compound, symmetry, theory, result
trigonal Sr6Rh2Au, "P-31m, No. 162", r²SCAN, unit cell volume (9 atoms) 340.9 Å³
triclinic Cu2Pb3GeAs6, "P1, No. 1", PBEsol, unit cell volume (Z = 1) 307.7 Å³
rhombohedral SrAgTiNbO6, "R3, No. 146", r²SCAN, cell volume (hexagonal axes) 365.7 Å³; number of formula units Z 3; volume per atom 12.19 Å³
tetragonal Cd3F2Cl4, "I4/mmm, No. 139", PBE, unit cell volume (Z = 2) 510.6 Å³
trigonal NbTa2SiC4, "P3m1, No. 156", PBEsol, unit cell volume (8 atoms) 103.7 Å³
monoclinic RbNaZn3O4, "Cm, No. 8", PBEsol, conventional cell volume (18 atoms) 246.9 Å³
Lu7Pd2Te2, Imm2, r²SCAN, volume of the conventional unit cell (22 atoms) 559.5 Å³
tetragonal Zr8Sn3Ge, "P422, No. 89", r2SCAN+rVV10, unit cell volume 264.1 Å³; number of formula units Z 1; volume per atom 22.01 Å³
trigonal ScGaAl2O6, "P-3m1, No. 164", PBEsol, cell volume 99.75 Å³; number of atoms in the cell 10
hexagonal Au4In3Sn3, "P-6m2, No. 187", r²SCAN, cell volume (Z = 1) 236.0 Å³; volume per atom 23.60 Å³
trigonal Ac4Ni4PtHf4Sn3Sb2F10, "P3m1, No. 156", HSE06, volume of the conventional unit cell 497.6 Å³; number of formula units Z 1
moissanite-6H (SiC), -, PET-MAD-S 1.6 (machine-learned potential), unit-cell volume (Z = 6) 124.2 Å³; volume per atom 10.35 Å³
trigonal BaCd2P2, "P-3m1, No. 164", PBE, cell volume 131.1 Å³; number of atoms in the cell 5; volume per atom 26.23 Å³
rhombohedral RhZn3As3, "R-3, No. 148", r2SCAN+rVV10, cell volume V (hexagonal axes) 764.4 Å³; number of formula units Z 6
tetragonal Ta2RhB2, "P4/mbm, No. 127", r²SCAN, volume of the unit cell 118.1 Å³; number of formula units Z 2
A15 Mo3Sn, -, HISS, volume of the unit cell (8 atoms) 128.7 Å³
monoclinic Cd3Zn3S5Se, "Cm, No. 8", PET-OMAD-S (machine-learned potential), unit cell volume 537.7 Å³; number of formula units Z 2
La4SiTe3, I4/mmm, r2SCAN+rVV10, cell volume 528.3 Å³; number of atoms in the cell 16
trigonal BiIn7Sb2Te6, "P3m1, No. 156", HSE06, cell volume V 604.8 Å³; number of formula units Z 1; volume per atom 37.80 Å³
SbBr3, P212121, r2SCAN+D3, volume of the unit cell 548.0 Å³; number of formula units Z 4
AlHfBO5, C2/c, r²SCAN, unit cell volume 284.8 Å³; number of formula units Z 4
hexagonal NbWS4, "P-6m2, No. 187", optB86b-vdW, unit cell volume (6 atoms) 112.0 Å³; volume per atom 18.66 Å³
3R-CuRhO2, -, PET-OMAD-S (machine-learned potential), "cell volume (hexagonal axes, Z = 3) 138.1 Å³; volume per atom 11.51 Å³"
orthorhombic C2H2N2O, "Pnma, No. 62", r2SCAN+D3(BJ), volume of the conventional unit cell 303.5 Å³; number of atoms in the cell 28